First-principles data

Crystal & Symmetry & Method & Remark & Magnetic moment [μB/formula unit] \\
\hline
triclinic Gd2O3 & P-1, No. 2 & r²SCAN & the magnetic order is undecided & 1.17 \\